Calculated properties

Crystal & Symmetry & System & Theory & Result \\
\hline
triclinic In$_3$ZrF$_7$ & P1 & - & r2SCAN+rVV10 & C$_v$(50 K) 104 J/(mol K); C$_v$(100 K) 170 J/(mol K); C$_v$(200 K) 227 J/(mol K); C$_v$(298 K) 249 J/(mol K); C$_v$(600 K) 267 J/(mol K); C$_v$(1000 K) 272 J/(mol K) \\
β1-NiZn & - & double counting: fixed, bands: pbesol, kelvin: 600 & PBEsol+DMFT at 600 K with a fixed double counting & proportion of states on the magnetic ions at the poorer edge of the DMFT band gap, defined as 0 if the gap is absent or set by a broad band 0.00 %; electronic heat capacity coefficient by DMFT 1.58 mJ/(mol K²) \\
monoclinic Au$_6$In$_2$Sn & C2/m & - & r²SCAN & energy above hull (E$_{hull}$) 39 meV/atom; cohesion energy 3.30 eV per atom; density of states at the Fermi level 0.29 per eV per atom; γ$_{band}$ 6.12 mJ/(mol K²); volumetric mass density 14.09 g cm⁻³; heat of formation with spin-orbit effects included -0.113 eV per atom \\
CoNi2Be3 & Cmmm & - & r²SCAN & energy above hull (E$_{hull}$) 0.0 meV/atom; cohesion energy 4.64 eV per atom; density of states at the Fermi level 0.22 per eV per atom; γ$_{band}$ 3.18 mJ/(mol K²); volumetric mass density 6.56 g cm⁻³ \\
cubic In$_7$GaP$_8$ & F$\bar{4}$3m & - & r2SCAN+rVV10 & C$_v$(50 K) 112 J/(mol K); C$_v$(100 K) 208 J/(mol K); C$_v$(200 K) 318 J/(mol K); C$_v$(298 K) 358 J/(mol K); C$_v$(600 K) 389 J/(mol K); C$_v$(1000 K) 395 J/(mol K) \\
VHf3NbC5 & Imm2 & - & PBEsol+DMFT & Sommerfeld coefficient 7.92 mJ/(mol K²) \\
tetragonal LaAuZnGa$_2$ & I$\bar{4}$m2 & - & r²SCAN & energy above hull (E$_{hull}$) 10 meV/atom; cohesion energy 3.57 eV per atom; density of states at the Fermi level 0.34 per eV per atom; γ$_{band}$ 4.00 mJ/(mol K²); volumetric mass density 8.91 g cm⁻³; heat of formation with spin-orbit effects included -0.684 eV per atom \\
hexagonal CaCo$_5$ & P6/mmm & +1.2% shear strain between [11-20] and [1-100] & PBEsol+DMFT & Sommerfeld coefficient 118.56 mJ/(mol K²) \\
hexagonal Ba$_2$Pd$_7$Al$_{12}$ & P$\bar{6}$ & - & r²SCAN & energy above hull (E$_{hull}$) 48 meV/atom; cohesion energy 4.30 eV per atom; density of states at the Fermi level 0.44 per eV per atom; γ$_{band}$ 21.8 mJ/(mol K²); volumetric mass density 5.94 g cm⁻³ \\
orthorhombic CrFe & Cmme & - & r²SCAN & energy above hull (E$_{hull}$) 192 meV/atom; cohesion energy 3.88 eV per atom; density of states at the Fermi level 0.67 per eV per atom; γ$_{band}$ 3.16 mJ/(mol K²); volumetric mass density 7.85 g cm⁻³ \\
triclinic Ag$_6$In$_3$Ga$_2$ & P$\bar{1}$ & - & r²SCAN & energy above hull (E$_{hull}$) 67 meV/atom; cohesion energy 2.71 eV per atom; density of states at the Fermi level 0.27 per eV per atom; γ$_{band}$ 6.9 mJ/(mol K²); volumetric mass density 8.62 g cm⁻³ \\
orthorhombic MnFe$_3$Al$_2$ & Cmmm & at 8 GPa & PBEsol+DMFT & Sommerfeld coefficient 59.220 mJ/(mol K²) \\